First-principles data

Formula & Symmetry & Functional & Result \\
\hline
Y5NbRu6 & Immm & r²SCAN & colour CIELAB (L*) 74; colour CIELAB (a*) 2; colour CIELAB (b*) 5; colour CIELAB (C*) 5 \\
InTi$_4$PN$_2$ & P$\bar{6}$m2, no. 187 & r²SCAN & colour CIELAB (L*) 78; colour CIELAB (a*) 1; colour CIELAB (b*) 2; colour CIELAB (C*) 2 \\
Bi$_2$Au$_9$Ca & P6$_3$/mmc, no. 194 & r²SCAN & colour CIELAB (L*) 79; colour CIELAB (a*) 0.00; colour CIELAB (b*) 4; colour CIELAB (C*) 4 \\
BeLaGe$_2$ & Cmcm, no. 63 & r²SCAN & colour CIELAB (L*) 78; colour CIELAB (a*) 0.00; colour CIELAB (b*) 0.00; colour CIELAB (C*) 0.00 \\
Zn$_2$PtMg & I4/mmm, no. 139 & r²SCAN & colour CIELAB (L*) 81; colour CIELAB (a*) -1; colour CIELAB (b*) 1; colour CIELAB (C*) 2 \\
RhRu$_2$LaB$_2$ & Cmmm, no. 65 & r²SCAN & colour CIELAB (L*) 73; colour CIELAB (a*) 5; colour CIELAB (b*) -1; colour CIELAB (C*) 5 \\
VO$_2$(B) & - & r²SCAN+U & colour CIELAB (L*) 50; colour CIELAB (a*) 0.00; colour CIELAB (b*) -1; colour CIELAB (C*) 1 \\
Cu$_8$Ge$_2$Si & Immm, no. 71 & r²SCAN & colour CIELAB (L*) 73; colour CIELAB (a*) 4; colour CIELAB (b*) 0.00; colour CIELAB (C*) 4 \\
MoCr4Ir & F-43m & r²SCAN & colour CIELAB (L*) 86; colour CIELAB (a*) -1; colour CIELAB (b*) 6; colour CIELAB (C*) 6 \\
RhVZr$_2$ & P4/mmm, no. 123 & r²SCAN & colour CIELAB (L*) 78; colour CIELAB (a*) 1; colour CIELAB (b*) 7; colour CIELAB (C*) 7 \\
CuPd$_3$Y$_2$Ge$_4$ & P$\bar{4}$m2, no. 115 & r²SCAN & colour CIELAB (L*) 74; colour CIELAB (a*) 8; colour CIELAB (b*) 6; colour CIELAB (C*) 10 \\
Cd$_2$Cu$_9$Ca & P4/mbm, no. 127 & r²SCAN & colour CIELAB (L*) 85; colour CIELAB (a*) 6; colour CIELAB (C*) 7 \\